Computed values

r2SCAN run on H as an interstitial at the interface of TiC(111) on 4H-SiC(0001), 3.05×10¹⁴ per cm² (remark: a nearly equal site gives another shift; a lone dopant may differ; an idealized interface; this method failed its lab check on Si and Ge) finished: interstitial impurity energy in bulk 4H-SiC relative to the main interface site = 2.69 eV, relative energy of the interface interstitial (main interface site as zero) = 0.00 eV, ΔE (main interface site → interstitial site in bulk TiC) = 0.62 eV
r2SCAN run on Ga in place of Si at the interface of Y3Si5(0001) on Si(111), 1.3×10¹⁴ per cm² (remark: a nearly equal site gives another shift; an idealized interface; this method failed its lab check) finished: ΔE (substituting for Si in Y3Si5 atomic layer 2, relative to the main interface site) = 0.06 eV, energy for Si-site substitution in the Y3Si5 interior with respect to the main interfacial site = -0.07 eV
r2SCAN run on Si in place of Ga or In at the interface of In0.5Ga0.5P on GaAs(001), 1.56×10¹⁴ per cm² finished: energy for Ga-site substitution in the GaAs interior with respect to the main interfacial site = 0.14 eV, E(Ga site, 8th atomic layer of GaAs) − E(main interface site) = 0.13 eV, relative energy E_rel at the gallium site in the 4th atomic plane of GaAs (main interface site as reference) = 0.16 eV, ΔE (substituting for Ga in GaAs atomic layer 2, relative to the main interface site) = 0.14 eV, total energy with the impurity replacing Ga in the first atomic layer of In0.5Ga0.5P minus that with it at the main interface site = 0.11 eV, total energy with the impurity replacing In in the first atomic layer of In0.5Ga0.5P minus that with it at the main interface site = 0.00 eV
HSE06 run on Al in place of Ga or In at the interface of In0.5Ga0.5P on GaAs(001), 1.56×10¹⁴ per cm² finished: energy for Ga-site substitution in the GaAs interior with respect to the main interfacial site = 0.10 eV, total energy with the impurity replacing In in the first atomic layer of In0.5Ga0.5P minus that with it at the main interface site = 0.01 eV, total energy with the impurity replacing Ga in the first atomic layer of In0.5Ga0.5P minus that with it at the main interface site = 0.00 eV, energy for Ga-site substitution in the In0.5Ga0.5P interior with respect to the main interfacial site = -0.07 eV
HSE06 run on Cu_i at the AlAs/GaAs(001) heterointerface, 1.56×10¹⁴ per cm² finished: ΔE (main interface site → interstitial site in bulk GaAs) = 0.15 eV, relative energy of the interface interstitial (main interface site as zero) = 0.00 eV, ΔE (main interface site → interstitial site in bulk AlAs) = -0.01 eV
HSE06 run on Ge-for-Si substitution at the C49-TiSi2(010)//Si(001) interface, 1.69×10¹⁴ per cm² (remark: the contact is strongly strained; an idealized interface; the same calculation in r2SCAN failed its lab check) finished: energy difference ΔE for Si-site substitution in bulk-like Si, measured from the main interface site = 0.13 eV, energy change on moving the impurity from the main interface site to a substitutional site in the third atomic layer of Si = 0.09 eV, substitutional site energy on the Si site in the first atomic layer of C49-TiSi2, relative to the main interface site = 0.00 eV, energy cost of moving the impurity from the main interface site to a substitutional Si site in the bulk of C49-TiSi2 = 0.48 eV